Simulation summary

Q: What does HSE06+SOC give for valence-band holes in β-barium metaborate (remark: The holes are so heavy that they may hop rather than move in bands, which the calculation assumes)?
A: The S (600 K, doping 1e+18 cm⁻³) is 761 μV/K, the S (600 K, doping 1e+19 cm⁻³) is 562 μV/K, the S (600 K, doping 1e+20 cm⁻³) is 363 μV/K and the S (600 K, doping 1e+21 cm⁻³) is 160 μV/K.

Q: What does HSE06+SOC give for electrons in Sr2SnO4 (Cmce)?
A: The S (600 K, doping 1e+18 cm⁻³) is -461 μV/K, the S (600 K, doping 1e+19 cm⁻³) is -266 μV/K and the S (600 K, doping 1e+20 cm⁻³) is -102 μV/K.

Q: What does HSE06+SOC give for conduction electrons in rhombohedral IrYBa3O6 (#167)?
A: The S (600 K, doping 1e+18 cm⁻³) is -718 μV/K, the S (600 K, doping 1e+19 cm⁻³) is -520 μV/K, the S (600 K, doping 1e+20 cm⁻³) is -324 μV/K and the S (600 K, doping 1e+21 cm⁻³) is -148 μV/K.

Task: estimate the HSE06+SOC result for conduction electrons in monoclinic cadmium dihydroxide.
Answer: S (600 K, doping 1e+18 cm⁻³) -446 μV/K, S (600 K, doping 1e+19 cm⁻³) -252 μV/K and S (600 K, doping 1e+20 cm⁻³) -92 μV/K

Task: estimate the HSE06+SOC result for conduction electrons in orthorhombic Y2CaS4 (#62).
Answer: S (600 K, doping 1e+18 cm⁻³) -511 μV/K, S (600 K, doping 1e+19 cm⁻³) -314 μV/K and S (600 K, doping 1e+20 cm⁻³) -136 μV/K

Task: estimate the r2SCAN+SOC result for conduction electrons in rhombohedral Bi2Se2S (#166) (remark: The undoped crystal's own electrons and holes change the coefficient by 10 μV/K or more up to 10¹⁸ per cm³ at 300 K, up to 10¹⁹ at 600 K and up to 10¹⁹ at 900 K, and the second set's often at heavier doping and lower temperature too. Those values hang on the gap, and on giving electrons and holes the same relaxation time. r2SCAN usually makes a gap too narrow. HSE06 gives these bands a gap of 0.13 eV).
Answer: S (600 K, doping 1e+18 cm⁻³) -73 μV/K, S (600 K, doping 1e+19 cm⁻³) -152 μV/K and S (600 K, doping 1e+20 cm⁻³) -86 μV/K

Task: estimate the HSE06+SOC result for conduction electrons in tetragonal Sn3Sr5 (#140).
Answer: S (600 K, doping 1e+18 cm⁻³) -47 μV/K, S (600 K, doping 1e+19 cm⁻³) -49 μV/K, S (600 K, doping 1e+20 cm⁻³) -67 μV/K and S (600 K, doping 1e+21 cm⁻³) -49 μV/K

Q: What does HSE06+SOC give for valence-band holes in orthorhombic NiSiTe (#29)?
A: The S (600 K, doping 1e+18 cm⁻³) is 62 μV/K, the S (600 K, doping 1e+19 cm⁻³) is 62 μV/K, the S (600 K, doping 1e+20 cm⁻³) is 68 μV/K and the S (600 K, doping 1e+21 cm⁻³) is 72 μV/K.